Simulation summary

We ran DFT-r2SCAN on intermetallic Zr2NiOsBi2 in I-42d, #122 and found that its main component Vzz of the EFG tensor at Zr is 4.96 ×10²¹ V/m², its Zr quadrupolar asymmetry parameter ηQ is 0.94, its magnitude of CQ(Zr) is 21.1 MHz, its Zr NQR frequency ν_NQR (highest line) is 5.64 MHz, its main component Vzz of the EFG tensor at Ni is -0.29 ×10²¹ V/m² and its Ni quadrupolar asymmetry parameter ηQ is 0.00. We ran DFT-HSE06 on interstitial O in amorphous Nb2O5 (mean over sites) (remark: this method missed its lab check; a learned potential made the glass; only 1 of 6 sites gave a value) and found that its unrelaxed charge transition level from E_VBM, -1 → 0 in the -1 geometry is 0.05 eV and its vertical trap depth below the conduction band edge for q = -1 → 0 is 4.19 eV. We ran r2SCAN+rVV10 on CsKSnSe2S in C2/m, #12 and found that its electron m* at 17° relative to the c axis is 0.50 m_0, its electron effective mass along the b axis is 0.51 m_0 and its effective mass of electrons at an angle of 17° to the normal of the (100) plane is 0.85 m_0. We ran DFT-r2SCAN on intermetallic Fe4PdPt in F-43m, #216 and found that its absolute local spin moment on Fe including SOC is 2.90 Bohr magnetons, its absolute local spin moment on Pd including SOC is 0.32 Bohr magnetons, its absolute local spin moment on Pt including SOC is 0.38 Bohr magnetons and its spin contribution to the total magnetic moment with SOC is 11.94 μB per formula unit. We ran r2SCAN+rVV10 on a random alloy of MgTe0.5Se0.5 in P63mc and found that its heat of mixing is 15.4 meV per atom, its regular solution parameter Ω is 0.123 eV per shared site, its mass density is 3.59 g/cm^3 and its volume expansion relative to Vegard's rule is -0.3 %. When intermetallic Ca2V2Ni11Pd in I4/mmm, #139 is calculated with SevenNet-0 (machine-learned potential) (remark: without LO-TO splitting), the highest-frequency Γ mode without LO–TO splitting is 294 1/cm. When Ca3Bi2Te6 (calcium bismuth telluride) in R-3m, #166 is calculated with r2SCAN+rVV10 shifted to the HSE06 gap, the calculated absorption onset relative to the band gap is 0.26 eV, the direct absorption edge (α = 10 μm⁻¹) is 1.98 eV, the 589 nm absorption coefficient due to k-conserving transitions is 19 per μm and the theoretical maximum power conversion efficiency of a 0.5 μm thick solar cell from direct absorption is 26.9 %. When FeAu3 in P4/mmm is calculated with r2SCAN + spin-orbit coupling, the iron orbital moment m_orb for S ∥ c is 0.032 Bohr magnetons and the orbital contribution to the Fe magnetic moment with spins oriented along the a axis is 0.006 Bohr magnetons. We ran PET-OMat-S (machine-learned potential) on HfW3C2N2 in C2/m, #12 and found that its minimum optical phonon frequency ω_min at the Γ point (imaginary modes negative) is 102.1 1/cm. When O vacancy in HfZr3O8 in P1 (site 1a at 0.34 0.36 0.4) is calculated with DFT-HSE06 (remark: further charges may be stable), the PL band width W(300 K) for hole capture by the +1 state is 0.65 eV. We ran DFT-r2SCAN on ScCo2Ge2 (scandium cobalt germanide) in I4/mmm, #139 and found that its ε1 at 633 nm is -0.16 and its absorptive part ε2 of the complex permittivity for 633 nm light is 12. We ran DFT-r2SCAN on intermetallic FePd2Cu in P4/mmm, #123 and found that its mean atomic volume is 14 A^3/atom. We ran r2SCAN+rVV10 on CsAuPSeS2 in C2/m, #12 and found that its mean Cs on-site force constant is 33 N/m, its mean Au on-site force constant is 131 N/m, its mean P on-site force constant is 330 N/m, its mean Se on-site force constant is 115 N/m and its mean S on-site force constant is 169 N/m. We ran DFT-r2SCAN on BaV2PdO8 in P-3 (+2% biaxial strain in the (11-20) plane, other dimensions held) and found that its minimum optical phonon frequency ω_min at the Γ point (imaginary modes negative) is 63.78 1/cm, its mean electronic dielectric constant ε∞ is 5.141 and its direction-averaged n(0) is 2.267. We ran MS1 on intermetallic Y2ZnCo3 in R-3m, #166 (remark: doubtful: it relaxed to a cell whose proportions differ from the given one's by over 8%) and found that its magnetic moment per atom is 0.6 μ_B/atom. When ZnMgPtSb (zinc magnesium platinum antimonide) in F-43m, #216 is calculated with DFT-HSE06, the mean atomic volume is 18 A^3/atom. When In4BPAs4 in Imm2 is calculated with SevenNet-0 (machine-learned potential) (remark: without LO-TO splitting), the highest-frequency Γ mode without LO–TO splitting is 579 1/cm. We ran DFT-r2SCAN on MoSi2C3 in P3m1 and found that its unit-cell edge length a is 3.100 angstrom, its length of lattice vector c is 8.059 angstrom, its mass density is 4.658 g/cm^3 and its mean distance to the closest neighbouring atom is 1.910 angstrom. We ran DFT-r2SCAN on BaZr(PO4)2 in P-3m1 and found that its me* in the ab plane is 0.76 m_0 and its electron effective mass me* along the c direction is 2.4 m_0. When SrMg2I6 (strontium magnesium iodide) in C2/m, #12 is calculated with r2SCAN+rVV10, the hole density-of-states effective mass is 2.1 m_0, the 300 K effective density of valence-band states NV is 7.5e+19 cm⁻³ and the energy separation between the two highest valence bands is 0.00 eV. When intermetallic Sc4ZrAu5 in R-3m, #166 is calculated with DFT-r2SCAN, the mean atomic volume is 20 A^3/atom. We ran DFT-r2SCAN on intermetallic PdCu2Zn4 in I4/mmm, #139 and found that its maximum ρλ over the transport axes is 10.1 ×10⁻¹⁶ Ω m². When a neutral Ge vacancy in ScMn6Ge6 in P6/mmm (site 2d at 1/3 2/3 0.5, Ge-rich) is calculated with DFT-r2SCAN, the energy of formation is 2.4 eV. We ran DFT-r2SCAN on ε-Ni3N and found that its lightness (L*) is 78, its redness (a*) is -1, its b* value is 5 and its C* value in CIELAB color space is 5. We ran r2SCAN + spin-orbit coupling on holes in Na2SiO3 in Cmc21 and found that its thermoelectric power (TEP) at 300 K with doping of 1e+18 per cubic centimetre is 770 μV/K, its thermoelectric power (TEP) at 300 K with doping of 1e+19 per cubic centimetre is 572 μV/K, its thermoelectric power (TEP) at 300 K with doping of 1e+20 per cubic centimetre is 375 μV/K and its thermoelectric power (TEP) at 300 K with doping of 1e+21 per cubic centimetre is 191 μV/K. We ran r2SCAN+U on RbPuF6 (rubidium plutonium fluoride) in R-3, #148 and found that its absolute local spin moment on Pu including SOC is 2.52 Bohr magnetons and its spin contribution to the total magnetic moment with SOC is 2.85 μB per formula unit. We ran DFT-r2SCAN on CaAs3 (calcium arsenide) in P-1, #2 (remark: metallic, and in good metals electrons carry most of the heat) and found that its K/μ is 1.63, its longitudinal sound velocity vL is 4.21 km/s, its vt is 2.45 km/s, its mean sound velocity vm is 2.71 km/s, its TD is 282 K and its minimal lattice thermal conductivity (k_min) is 0.62 W/m·K. We ran DFT-PBEsol on intermetallic LiTiRhPb in F-43m, #216 (+0.5% uniaxial strain along [001]) and found that its elastic strain energy is 0.103 meV per atom and its σ_uniaxial (tensile > 0) is 0.418 GPa. We ran r2SCAN+rVV10 on C5H6N2O2S in P-1, #2 and found that its 11 component of the elastic stiffness tensor in Voigt notation is 18.8 GPa, its 12 component of the elastic stiffness tensor in Voigt notation is 11.2 GPa, its 13 component of the elastic stiffness tensor in Voigt notation is 14.6 GPa, its 22 component of the elastic stiffness tensor in Voigt notation is 19.3 GPa, its 23 component of the elastic stiffness tensor in Voigt notation is 8.2 GPa and its 33 component of the elastic stiffness tensor in Voigt notation is 37.5 GPa. We ran DFT-r2SCAN on CaMnAs2 (calcium manganese arsenide) in P4/nmm, #129 and found that its electron occupation of the 3d subshell per manganese atom is 5.6, its occupied Mn 3d band centre relative to EF is -3.48 eV, its electron occupation of the 4s subshell per arsenic atom is 1.8, its occupied As 4s band centre relative to EF is -10.90 eV, its electron occupation of the 4p subshell per arsenic atom is 4.1 and its occupied As 4p band centre relative to EF is -2.94 eV. When alpha-MoB2 in P6/mmm (-1% uniaxial strain along [1-100]) is calculated with PBEsol+DMFT, the largest persistent d-electron local moment in the paramagnet is 0.147 Bohr magnetons, the largest unscreened (instantaneous) d-shell local moment is 1.743 Bohr magnetons and the effective mass enhancement is 1.139. When CaPd2Ge (calcium palladium germanide) in Cmcm, #63 is calculated with DFT-r2SCAN (remark: metallic, and in good metals electrons carry most of the heat), the K/μ is 2.43, the longitudinal sound velocity vL is 3.97 km/s, the vt is 2.05 km/s, the mean sound velocity vm is 2.29 km/s, the TD is 257 K and the minimal lattice thermal conductivity (k_min) is 0.64 W/m·K.